Calculated properties

crystal & symmetry & case & theory & result \\
\hline
NbCrN & P4/nmm, #129 & +1.6% isotropic strain within the (100) plane & PBEsol+DMFT & max. long-lived d moment (PM state) 0.105 μB; largest instantaneous d-electron local moment 1.926 μB; ratio of the quasiparticle effective mass to the band mass 1.232 \\
Co2PtS4 & Fd-3m & at 300 K & r²SCAN & cubic force at classical thermal amplitudes (% of harmonic) 18; percentage share of four-phonon interactions in the scattering of heat-conducting phonons 4; percentage contribution of tunneling to thermal conductivity 2 \\